Computed values

Task: estimate the r²SCAN result for ordered Zr1.5Ti0.5Sb in No. 115.
Answer: cell volume (6 atoms) 130.0 Å³

Task: estimate the CHGNet 0.3.0 (machine-learned potential) result for C1 Ge1 Si2 in No. 156 (remark: doubtful: it relaxed to a cell whose proportions differ from the given one's by over 8%).
Answer: cell volume 116.1 Å³ and number of formula units Z 2

Q: What does PET-OMat-S (machine-learned potential) give for Al1 In1 P1 Sb1 in No. 156?
A: The cell volume is 111.8 Å³ and the number of atoms in the cell is 4.

Task: estimate the r²SCAN result for Ba2Ag4HgAl5 in Amm2.
Answer: cell volume (24 atoms) 538.8 Å³

Q: What does r²SCAN give for Nb1 O4 Sb1 in No. 36?
A: The cell volume is 334.6 Å³ and the number of atoms in the cell is 24.

Q: What does r²SCAN give for Ga1 Mg2 Ni3 in No. 164?
A: The cell volume (Z = 1) is 77.34 Å³.

Q: What does r²SCAN give for BeCu2PbSe4 in Fmm2?
A: The cell volume is 713.5 Å³ and the number of atoms in the cell is 32.

Q: What does GGA-PBE give for marokite (CaMn2O4)?
A: The cell volume (28 atoms) is 315.3 Å³.